{"formula": "rhombohedral ordered Na2.5Li0.5AlF6", "sg": "R3, no. 146", "xc": "a learned potential, harmonic, at constant volume, on a structure that the potential relaxed and DFT didn't", "harmonic heat capacity at 298 K by a learned potential [J/(mol K)]": 205}
{"formula": "tetragonal MgThGe", "sg": "I4/mmm, no. 139", "xc": "PBEsol, harmonic, at constant volume", "harmonic heat capacity at 298 K by PBEsol [J/(mol K)]": 71.1}
{"formula": "La2Rh3Si5", "sg": "Ibam", "xc": "PBEsol, quasi-harmonic to first order, at constant pressure, with the electrons' part, if any", "heat capacity at constant pressure at 300 K by PBEsol [J/(mol K)]": 233}
{"formula": "B2 MgAg", "sg": "Pm-3m", "xc": "GGA-PBEsol", "mean linear thermal expansion coefficient at 300 K [10⁻⁶/K]": 20.71, "mean Grüneisen parameter at 300 K": 2.020, "heat capacity at constant pressure at 300 K [J/(mol K)]": 49.44, "entropy at 298.15 K [J/(mol K)]": 74.80, "measured": "linear thermal expansion coefficient = 21 10⁻⁶/K (293 K), heat capacity = 48.8 J/(mol K) (290 to 373 K)"}